According to r2SCAN+rVV10, trigonal Mg2ZnCl6 (space group P-31m) has a formation energy relative to the convex hull of 9 meV/atom, an atomization energy per atom of 3.42 eV atom⁻¹ and a D_calc of 2.78 g cm⁻³.
According to r2SCAN+rVV10, monoclinic Rb2MnHf2Se6 (space group C2/m) has an average Rb Bader charge of 0.81 e, an average Mn Bader charge of 1.20 e, an average Hf Bader charge of 2.13 e and an average Se Bader charge of -1.18 e.
At the r2SCAN+U level, trigonal Sr3Fe2GeO9 (space group P-3m1) shows a DOS(EF) of 0.18 per eV per atom.
According to r2SCAN+SOC, In2GeS4 (space group Pnma) (remark: The undoped crystal's own electrons and holes change the coefficient by 10 μV/K or more up to 10¹⁸ per cm³ at 900 K, and the second set's often at heavier doping and lower temperature too. Those values hang on the gap, and on giving electrons and holes the same relaxation time. r2SCAN usually makes a gap too narrow. HSE06 gives these bands a gap of 1.30 eV) has an intrinsic σ/τ at 600 K of 0.00059 ×10¹⁸ per Ω m s and an intrinsic σ/τ at 900 K of 0.020 ×10¹⁸ per Ω m s.
At the r²SCAN level, monoclinic Ba2P6O17 (space group P2_1/c) shows an EFG Vzz (Ba) of -10.5 ×10²¹ V/m², a quadrupole asymmetry parameter for barium of 0.51, an abs(CQ) for Ba of 60.1 MHz and a highest Ba NQR frequency of 31.3 MHz.
According to r2SCAN+rVV10, monoclinic Mo2SiO7 (space group P2) (remark: the magnetic order is undecided) has a magnetic moment of 0.04 μ_B/atom.
According to r2SCAN+U, cubic Cs2CaMnF6 (space group Fm-3m) has an electron occupation of the 5p subshell per cesium atom of 5.9, an occupied Cs 5p band center relative to the valence band maximum of -6.82 eV, an electron occupation of the 3d subshell per manganese atom of 5.1, an occupied Mn 3d band center relative to the valence band maximum of -1.59 eV, an electron occupation of the 2p subshell per fluorine atom of 5.8 and an occupied F 2p band center relative to the valence band maximum of -3.49 eV.
At the r²SCAN level, monoclinic Cu3AgSb4S8 (space group Pm) shows a cell volume per atom of 21.6 Å3/atom.
According to r²SCAN, trigonal Ta2Rh3Zn (space group P-3m1) has a N(EF) including spin-orbit coupling of 0.57 per eV per atom and a cohesive energy with SOC of 5.89 eV atom⁻¹.
At the r2SCAN, quasi-harmonic to first order level, tetragonal ZnMnSnO4 (space group P4_122) shows a mean linear thermal expansion coefficient at room temperature from r2SCAN of 7.0 ppm/°C, a linear thermal expansivity α averaged from 300 K to 1000 K using the r2SCAN meta-GGA of 8.4 ppm/°C, a thermodynamic Gruneisen parameter γth at room temperature from the r2SCAN meta-GGA of 1.18 and an isochoric temperature derivative of pressure at room temperature from r2SCAN of 3.21 MPa/K.
According to r2SCAN+rVV10 and HSE06, orthorhombic Mg3MnTe4 (space group Pmn2_1) (remark: signs depend on the cell's orientation) has a piezoelectric matrix element e15 (stress-charge form) of 0.09 C/m², a piezoelectric matrix element e24 (stress-charge form) of 0.09 C/m², a piezoelectric matrix element e31 (stress-charge form) of 0.12 C/m², a piezoelectric matrix element e32 (stress-charge form) of 0.12 C/m² and a piezoelectric matrix element e33 (stress-charge form) of -0.23 C/m².
According to r²SCAN, monoclinic Zr3O3N2 (space group Cm) has a static relative permittivity of 19.3.
According to WC, tetragonal zircon BVO (space group I4_1/amd) has a computed band gap of 2.59 eV.
At the r²SCAN level, tetragonal YbBi2O4I (space group P4/mmm) (at 300 K) shows a median mean free path of heat carriers of 19 nm, a median group velocity of heat-carrying phonons of 1.9 km s⁻¹ and a median lifetime of the phonons responsible for heat conduction of 11 ps.
At the r2SCAN+rVV10 level, rhombohedral Cu2VTe2 (space group R-3m) shows a D_calc of 7.11 g cm⁻³, a formation energy with respect to competing phases of 71 meV/atom and an atomization energy per atom of 3.90 eV atom⁻¹.
According to r²SCAN, LaScPd (space group P4/nmm) has a DOS(EF) of 1.09 per eV per atom.